Simulation summary

Y2ScInN4 in Cmmm, P = 4 GPa | GGA-PBEsol | wavenumber of the lowest-lying optical phonon at the Brillouin zone centre (negative if imaginary) 95.83 1/cm
scandium monogermanide (ScGe) in Cmcm, applied [001]–[100] shear of +3% | r2SCAN meta-GGA | wavenumber of the lowest-lying optical phonon at the Brillouin zone centre (negative if imaginary) 115.2 1/cm